DFT results

With WC, we obtain for rhombohedral CaCd$_2$ZnSe$_4$ (R3m, no. 160) a volume of the conventional unit cell (hexagonal axes) of 680.8 Å³ and a number of formula units Z of 3. With PET-OMat-S (machine-learned potential), we obtain for rhombohedral GeSi$_4$C$_5$ (R3m, no. 160) a unit cell volume (hexagonal axes) of 324.4 Å³ and a number of formula units Z of 3. Calculations on tetragonal Tl$_2$SbBi (P4/mmm, no. 123) with DFT (LDA) yield a unit cell volume (4 atoms) of 114.7 Å³. With DFT (r2SCAN), we obtain for monoclinic Mg$_4$Tl$_3$Ge$_4$ (C2/m, no. 12) a unit cell volume (22 atoms) of 512.4 Å³ and a volume per atom of 23.29 Å³. Calculations on triclinic Ag$_2$CdBr$_2$I$_2$ (P1, no. 1) with hybrid DFT (HSE06) yield a volume of the conventional unit cell of 256.9 Å³ and a number of formula units Z of 1. Calculations on hexagonal Ba$_3$Si$_5$ (P$\bar{6}$2m, no. 189) with PET-OMAD-S (machine-learned potential) yield a cell volume V (8 atoms) of 220.8 Å³. With r2SCAN+rVV10, we obtain for tetragonal Cs$_3$CoCl$_5$ (I4/mcm, no. 140) a conventional cell volume of 1187 Å³ and a number of formula units Z of 4. Calculations on trigonal ScHfNbO$_6$ (P$\bar{3}$1c, no. 163) with DFT (r2SCAN) yield a volume of the conventional unit cell (Z = 2) of 217.1 Å³. With optB88-vdW, we obtain for hexagonal boron nitride (P$\bar{6}$m2, no. 187) a unit cell volume (Z = 2) of 35.28 Å³. With r2SCAN+rVV10, we obtain for orthorhombic PbHfSi$_2$O$_8$ (Pmma, no. 51) a unit cell volume (24 atoms) of 266.2 Å³ and a volume per atom of 11.09 Å³. Calculations on rhombohedral Ca$_2$LaO$_2$ (R$\bar{3}$m, no. 166) with rVV10 yield a cell volume (hexagonal axes, Z = 3) of 299.5 Å³ and a volume per atom of 19.97 Å³. With DFT-PBEsol, we obtain for tetragonal PtCuAl (I4mm, no. 107) a cell volume V of 80.53 Å³ and a number of atoms in the cell of 6.